Simulation summary

Formula, Symmetry, Method, E_above_hull [meV per atom], Cohesive energy [eV/atom], Electronic density of states at the Fermi level N(E_F) [per eV per atom], Bare Sommerfeld coefficient [mJ/(mol K²)], Density ρ [g/cm³], Formation energy per atom including spin-orbit coupling [eV/atom]
Cu2AgAu2Al2, C2/m, r2SCAN, 56, 3.73, 0.24, 3.99, 10.9, -0.212